{"compound": "PdPt3Zn4", "space_group": "I4/mmm, No. 139", "method": "r2SCAN meta-GGA", "average volume of palladium atoms by Bader partitioning [Å³]": 15.9, "average volume of platinum atoms by Bader partitioning [Å³]": 18.5, "average volume of zinc atoms by Bader partitioning [Å³]": 10.3}
{"compound": "LaAuIn", "space_group": "P-62m", "method": "r2SCAN meta-GGA", "average volume of lanthanum atoms by Bader partitioning [Å³]": 23.0, "average volume of gold atoms by Bader partitioning [Å³]": 28.9, "average volume of indium atoms by Bader partitioning [Å³]": 24.4}
{"compound": "Au5Cu", "space_group": "P4/mmm, No. 123", "method": "r2SCAN meta-GGA", "average volume of copper atoms by Bader partitioning [Å³]": 10.8, "average volume of gold atoms by Bader partitioning [Å³]": 17.7}
{"compound": "BrF2HgK", "space_group": "P21/m, No. 11", "method": "r2SCAN+rVV10", "average volume of potassium atoms by Bader partitioning [Å³]": 20.2, "average volume of mercury atoms by Bader partitioning [Å³]": 21.1, "average volume of bromine atoms by Bader partitioning [Å³]": 37.5, "average volume of fluorine atoms by Bader partitioning [Å³]": 14.9}
{"compound": "C2SSc4", "space_group": "Cmcm, No. 63", "method": "r2SCAN meta-GGA", "average volume of scandium atoms by Bader partitioning [Å³]": 11.2, "average volume of carbon atoms by Bader partitioning [Å³]": 18.7, "average volume of sulfur atoms by Bader partitioning [Å³]": 25.6}
{"compound": "O14RhSi2Sr8", "space_group": "C2, No. 5", "method": "r2SCAN meta-GGA", "average volume of strontium atoms by Bader partitioning [Å³]": 16.6, "average volume of rhodium atoms by Bader partitioning [Å³]": 10.8, "average volume of silicon atoms by Bader partitioning [Å³]": 2.8, "average volume of oxygen atoms by Bader partitioning [Å³]": 15.3}
{"compound": "Sc4SBr6", "space_group": "Pbam", "method": "r2SCAN+rVV10", "average volume of scandium atoms by Bader partitioning [Å³]": 11.2, "average volume of sulfur atoms by Bader partitioning [Å³]": 25.1, "average volume of bromine atoms by Bader partitioning [Å³]": 34.1}
{"compound": "ordered Ba0.8Ca0.2Mg", "space_group": "P4/mmm, No. 123", "method": "r2SCAN meta-GGA", "average volume of barium atoms by Bader partitioning [Å³]": 36.4, "average volume of calcium atoms by Bader partitioning [Å³]": 19.4, "average volume of magnesium atoms by Bader partitioning [Å³]": 46.4}
{"compound": "Y2Ga7", "space_group": "P-3m1", "method": "r2SCAN meta-GGA", "average volume of yttrium atoms by Bader partitioning [Å³]": 16.6, "average volume of gallium atoms by Bader partitioning [Å³]": 19.5}
{"compound": "AcBiV2O8", "space_group": "I-4m2", "method": "r2SCAN meta-GGA", "average volume of bismuth atoms by Bader partitioning [Å³]": 17.2, "average volume of actinium atoms by Bader partitioning [Å³]": 20.4, "average volume of vanadium atoms by Bader partitioning [Å³]": 7.6, "average volume of oxygen atoms by Bader partitioning [Å³]": 16.4}
{"compound": "Bi16Te3", "space_group": "R-3m, No. 166", "method": "r2SCAN+rVV10", "average volume of bismuth atoms by Bader partitioning [Å³]": 34.6, "average volume of tellurium atoms by Bader partitioning [Å³]": 38.7}
{"compound": "Nb2Pt9Zn", "space_group": "P4/mmm", "method": "r2SCAN meta-GGA", "average volume of niobium atoms by Bader partitioning [Å³]": 11.5, "average volume of platinum atoms by Bader partitioning [Å³]": 16.8, "average volume of zinc atoms by Bader partitioning [Å³]": 10.4}
{"compound": "AlTa2Zn3", "space_group": "P63/mmc, No. 194", "method": "r2SCAN meta-GGA", "average volume of tantalum atoms by Bader partitioning [Å³]": 17.5, "average volume of zinc atoms by Bader partitioning [Å³]": 14.5, "average volume of aluminum atoms by Bader partitioning [Å³]": 9.7}
{"compound": "As2K3Pt2Rb", "space_group": "Pm, No. 6", "method": "r2SCAN+rVV10", "average volume of rubidium atoms by Bader partitioning [Å³]": 26.4, "average volume of potassium atoms by Bader partitioning [Å³]": 21.4, "average volume of platinum atoms by Bader partitioning [Å³]": 30.5, "average volume of arsenic atoms by Bader partitioning [Å³]": 33.4}
{"compound": "Br4CeCl2Rb2", "space_group": "C2/m, No. 12", "method": "r2SCAN+rVV10", "average volume of rubidium atoms by Bader partitioning [Å³]": 29.4, "average volume of cerium atoms by Bader partitioning [Å³]": 18.1, "average volume of bromine atoms by Bader partitioning [Å³]": 39.1, "average volume of chlorine atoms by Bader partitioning [Å³]": 33.0}